Computed values

Q: What does SCAN give for ordered MgS0.2Se0.2Te0.6 (R3m, rhombohedral)?
A: The theoretical bandgap energy is 2.22 eV.

Q: What does DFT-r2SCAN give for Ge$_{2}$SbO$_{6}$ (C2/c, no. 15)?
A: The V$_{zz}$ at the Ge nucleus is 5.51 ×10²¹ V/m², the Ge quadrupolar asymmetry parameter η$_{Q}$ is 0.38, the abs(C$_{Q}$) for Ge is 26.1 MHz, the frequency of the uppermost Ge NQR line is 4.30 MHz, the V$_{zz}$ at the Sb nucleus is 4.04 ×10²¹ V/m² and the Sb quadrupolar asymmetry parameter η$_{Q}$ is 0.74.

Q: What does DFT-r2SCAN give for NbCrMn4 (F-43m)?
A: The free-carrier plasma frequency is 1.98 eV, the root mean square (RMS) electron velocity on the Fermi surface is 1.92 ×10⁵ m/s and the ρλ is 26.0 ×10⁻¹⁶ Ω m².

Q: What does PET-MAD-S 1.6 (machine-learned potential) give for Sr2PbS4 (P21/m) (remark: without LO-TO splitting)?
A: The top zone-centre optical mode is 352 cm^-1.

Q: What does DFT-r2SCAN give for Sc4PtZn3 (P4/mmm)?
A: The width of the energy range where the principal components of Re ε differ in sign is 0.00 eV and the absorptive part ε$_{2}$ of the interband dielectric function averaged from 800 to 2500 nm is 16.

Task: estimate the DFT-r2SCAN result for Tl$_{2}$Ti(IO$_{3}$)$_{6}$ (R$\bar{3}$, no. 148).
Answer: hole effective mass in the ab plane 5.9 m_e and m$_{h}$* along c 2.3 m_e

Task: estimate the r2SCAN with spin–orbit coupling result for negative charge carriers (e⁻) in BaCa$_{2}$Bi$_{2}$ (P$\bar{3}$m1, no. 164) (remark: The undoped crystal's own electrons and holes change the coefficient by 10 μV/K or more up to 10¹⁸ per cm³ at 900 K, and the second set's often at heavier doping and lower temperature too. Those values hang on the gap, and on giving electrons and holes the same relaxation time. r2SCAN usually makes a gap too narrow. HSE06 gives these bands a gap of 1.18 eV).
Answer: S (900 K, doping 1e+18 cm⁻³) -637 μV/K, S (900 K, doping 1e+19 cm⁻³) -480 μV/K, S (900 K, doping 1e+20 cm⁻³) -285 μV/K and S (900 K, doping 1e+21 cm⁻³) -104 μV/K

Q: What does vdW-DF2 give for CeCu2Si2 (I4/mmm) (remark: in its own antiferromagnetic order)?
A: The net spin moment is 0.00 μB/atom.

As measured, Ar (Fm-3m) has an electron mass of 0.5 m_e (solid, from Wannier series of Xe impurity, impurity exciton spectra).
Task: estimate the rVV10 result for face-centered cubic argon.
Answer: effective mass of electrons 0.53 m_e

Task: estimate the HSE03 result for MgCd$_{3}$S$_{3}$Se (P3m1, no. 156).
Answer: theoretical E$_{g}$ (direct) 1.816 eV

Q: What does DFT-r2SCAN give for Sc$_{3}$Rh$_{2}$Sn (P4/mmm, no. 123)?
A: The ε″ (interband, 3 eV) is 12 and the ε″ (interband, 5 eV) is 10.

Task: estimate the r2SCAN shifted to the HSE06 gap result for Sr$_{2}$ScUS$_{6}$ (P2$_{1}$/c, no. 14).
Answer: theoretical offset of the absorption onset above the band gap 0.53 eV, direct absorption onset at α = 10 μm⁻¹ 3.17 eV, direct contribution to the absorption coefficient at 589 nm 0.00 per μm and maximum theoretical PV efficiency for a 0.5-micrometer-thick absorber (direct absorption only) 4.5 %

Q: What does r2SCAN with spin–orbit coupling give for electrons in Zn2OSe (I-42d)?
A: The S (300 K, doping 1e+18 cm⁻³) is -240 μV/K, the S (300 K, doping 1e+19 cm⁻³) is -86 μV/K and the S (300 K, doping 1e+20 cm⁻³) is -23 μV/K.

Experiment gives CuGa2O4 (spinel, Fd-3m) a density of 6.17 g/cm³ (X-ray density).
Q: What does DFT-r2SCAN give for inverse spinel copper(II) gallate (P4$_{1}$22, no. 91)?
A: The shear modulus μ is 76.7 GPa, the elastic modulus (E) is 203 GPa, the lateral contraction ratio ν is 0.33, the ρ is 6.19 g/cm^3, the bulk modulus −V(∂P/∂V) is 191 GPa and the A^U is 0.85.

Task: estimate the SCAN+rVV10 result for zirconium pentatelluride (Cmcm, no. 63).
Answer: formation energy from the elements -0.55 eV per atom

Task: estimate the MS1 result for Hf$_{2}$Ti$_{4}$In$_{3}$ (C2/m, no. 12).
Answer: density of states N(E) averaged over approximately E$_{F}$ ± 0.4 eV 0.909 states/eV per atom

Q: What does DFT-r2SCAN give for Mg/Pd site exchange in MgPd$_{2}$ (Pnma, no. 62) (charge: 0)?
A: The defect formation energy E$_{form}$ of a closely spaced antisite pair is 0.80 eV.

Task: estimate the HSE06 with spin–orbit coupling result for negative charge carriers (e⁻) in MgSc$_{2}$O$_{4}$ (Fd$\bar{3}$m, no. 227).
Answer: S (900 K, doping 1e+18 cm⁻³) -685 μV/K, S (900 K, doping 1e+19 cm⁻³) -487 μV/K, S (900 K, doping 1e+20 cm⁻³) -292 μV/K and S (900 K, doping 1e+21 cm⁻³) -124 μV/K

Task: estimate the r2SCAN+rVV10 result for Y8SiTe3Se3 (R-3m).
Answer: incompressibility 65 GPa

Task: estimate the DFT-r2SCAN result for CaZr$_{4}$O$_{9}$ (C2/m, no. 12).
Answer: Pugh's ductility index (B/G) 2.64, v$_{l}$ 6.66 km/s, shear-wave speed c$_{s}$ 3.34 km/s, average sound velocity 3.75 km/s, Debye temperature 482 K and minimum phonon thermal conductivity 1.4 W m⁻¹ K⁻¹

Task: estimate the DFT-r2SCAN result for ZrNb$_{2}$ (P6$_{3}$/mmc, no. 194).
Answer: incompressibility 145 GPa

Task: estimate the Eliashberg theory (on r2SCAN's linear response, with PBEsol's spin-orbit correction) result for silicon ditelluride (R$\bar{3}$m, no. 166) (spin-orbit: if heavy).
Answer: intrinsic coherence length ξ$_{0}$ (r²SCAN, SOC-corrected where applicable) 60 nm, r2SCAN pairing gap variation over the Fermi surface, with spin-orbit correction if any 36 % and λ$_{ep}$⟨(ħω)²⟩ in r²SCAN, including any correction for spin–orbit coupling 228 meV²

Task: estimate the SevenNet-0 (machine-learned potential) result for Rb$_{2}$NaZnF$_{6}$ (Fm$\bar{3}$m, no. 225).
Answer: v$_{L}$ (polycrystal) 3.976 km/s, v$_{t}$ (polycrystal) 2.133 km/s and Debye temperature Θ$_{D}$ from the average sound velocity 280.8 K

Q: What does r2SCAN with HSE06 band edges give for $\mathrm{Sb_{Ge}}$ in lithium orthogermanate (Cmcm, no. 63)?
A: The ZPL (h⁺ capture at q = 0) is 3.71 eV, the relaxation energy for hole capture in charge state 0 is 1.51 eV, the ⟨ħω⟩ (h⁺ capture, initial q = 0) is 66 meV, the lower bound to the Huang-Rhys S factor for hole capture at a centre in charge state 0 is 22.7, the classical barrier for nonradiative hole capture in charge state 0 is 0.80 eV and the emission maximum assuming radiative hole capture by a center of charge 0 is 2.20 eV.

Task: estimate the r2SCAN+U result for LiCa$_{6}$Co(SeO$_{3}$)$_{8}$ (I$\bar{4}$, no. 82).
Answer: ρ 3.43 g/cm^3 and formation energy ΔE$_{cp}$ relative to the most competing phases 28 meV/atom

Task: estimate the r2SCAN+rVV10 result for Cs$_{2}$NpSe$_{2}$Br$_{2}$ (I4/mmm, no. 139).
Answer: m$_{e}$* in the ab plane 6.4 m_e

Q: What does DFT-r2SCAN give for VNiP$_{2}$ (Pnma, no. 62)?
A: The ε″ (interband, 0.5 eV) is 47, the ε″ (interband, 0.75 eV) is 33, the ε″ (interband, 1 eV) is 31, the ε″ (interband, 1.25 eV) is 27, the ε″ (interband, 1.5 eV) is 21 and the ε″ (interband, 2 eV) is 18.

Q: What does MACE-MPA-0 (machine-learned potential) give for Rb$_{2}$TaNbO$_{6}$ (Imm2, no. 44)?
A: The formation energy from the elements is -2.62 eV per atom.

Q: What does HSE06+D3(BJ) give for AgH$_{4}$WNS$_{4}$ (I$\bar{4}$, no. 82)?
A: The lowest Γ-point phonon frequency excluding acoustic modes (imaginary reported as negative) is -169.0 cm^-1.

Task: estimate the DFT-r2SCAN result for BaB$_{2}$S$_{6}$ (Cmce, no. 64) (at 600 K).
Answer: κ-weighted median phonon group velocity for transport along the most conductive direction 1.6 km/s and median heat-carrier lifetime in the most thermally conductive direction 1.1 ps

Task: estimate the DFT-r2SCAN result for Bi3(Se2O5)(SeO3)3F (P21) (remark: signs depend on the cell's orientation).
Answer: e$_{34}$ -0.11 C/m² and e$_{36}$ 0.05 C/m²

Task: estimate the r2SCAN+rVV10 with HSE06 band edges result for $\mathrm{V_{Cd}}$ in CdSbP (C2, no. 5) (site 2b at 0 0.31 0.5, in the growth that favours it most) (remark: further charges may be stable).
Answer: energy of defect formation with the Fermi level at the gap centre 1.45 eV